compound & space group & theory & ε$_1$ at 633 nm & imaginary part of the dielectric constant at a wavelength of 633 nm \\
\hline
ThRu$_2$Si$_2$ & #139 & r2SCAN & 10 & 15 \\
Y4GeTeS2 & P2/m & r2SCAN & 3.2 & 8.0 \\
La$_3$Ir$_2$Ga$_3$ & #12 & r2SCAN & -1.0 & 21 \\
Ba$_2$CuAu$_3$ & #69 & r2SCAN & -2.9 & 14 \\
LaNi$_5$Ge$_3$ & #63 & r2SCAN & -3.4 & 18 \\
K$_3$Sb$_2$ & #15 & r2SCAN+rVV10 & 4.7 & 1.6 \\
Ni2PtAu & Pmmm & r2SCAN & -13 & 20 \\
CaRu$_2$As$_2$ & #139 & r2SCAN & 5.7 & 17 \\
Sc$_4$Ni$_2$PdAu & #166 & r2SCAN & -1.6 & 7.9 \\
YScInGa & #99 & r2SCAN & -0.59 & 25 \\
K$_3$Mn$_4$F$_{12}$ & #229 & r2SCAN+U & 1.0 & 0.08 \\
Sr$_2$RhAu$_3$In$_4$ & #115 & r2SCAN & -11 & 14 \\